DFT results

barium hafnium oxide Ba3Hf2O7 [I4/mmm, #139], +1.5% biaxial strain in the (100) plane by PET-OMat-S (machine-learned potential) -> strain energy 5.636 meV atom⁻¹, average in-plane stress (tensile positive) 3.593 GPa
Sr3P4(110)/lithium hydride (100) heterojunction by r²SCAN+rVV10 with HSE06 band edges -> valence band offset ΔE_v (positive if lower in LiH) 1.15 eV, conduction band offset ΔE_c (positive if lower in LiH) -1.31 eV
Ba5Re3O15(NO3) [P63cm] by r2SCAN -> electron occupation of the 2p subshell per oxygen atom 4.9, O 2p-band center vs. VBM (occupied states) -2.52 eV
Sn2Sb2Te5 [P-3m1, #164] by r²SCAN+rVV10 -> m_e* 0.09 m_0
cesium scandium uranium oxide Cs2ScU3O12 [R-3m, #166] by r2SCAN -> electron occupation of the 5f subshell per uranium atom 2.5, mean energy of the filled uranium 5f states measured from the Fermi level -1.85 eV, electron occupation of the 2p subshell per oxygen atom 4.6, mean energy of the filled oxygen 2p states measured from the Fermi level -2.04 eV
silver gold neptunium chloride Ag2AuNpCl8 [P-1, #2] by r²SCAN+U -> unsigned on-site spin magnetic moment (Au, w/ SOC) 0.41 μ_B, unsigned on-site spin magnetic moment (Np, w/ SOC) 2.72 μ_B
Cr-Co-Ru-Ga compound CrCoRuGa [F-43m, #216] by r2SCAN -> Pugh's ratio B/G 1.80, longitudinal speed of sound 6.13 km s⁻¹, shear wave velocity 3.47 km s⁻¹, average sound velocity 3.85 km s⁻¹, Debye temperature 494 K, glass limit of κ_lat 1.3 W/m-K
V-Co compound V11Co [Immm, #71], -2.4% uniaxial strain along [001] by HSE06 -> density of electronic states g(E) within roughly 0.4 eV on either side of the Fermi level 0.815 states/eV per atom, strain energy 3.971 meV atom⁻¹, σ (uniaxial, tension positive) -4.050 GPa
infinite-layer CaCuO2, +2% uniaxial strain along [100] by HSE06 -> density of electronic states g(E) within roughly 0.2 eV on either side of the Fermi level 0.141 states/eV per atom, strain energy 2.543 meV atom⁻¹, σ (uniaxial, tension positive) 3.482 GPa
Mg-Ta-Ru-Ir compound MgTaRuIr [F-43m, #216], (210) face by r2SCAN -> surface energy σ 2.92 J/m^2
barium lanthanum titanium nitride BaLaTi2N5 [P4/mmm, #123] by SevenNet-l3i5 (machine-learned potential) -> formation energy -1.12 eV/atom
Sc2Ir3Ge [R-3m] by r2SCAN -> C11 355 GPa, C12 119 GPa, C13 133 GPa, C33 361 GPa, C44 55.5 GPa, C14 13.2 GPa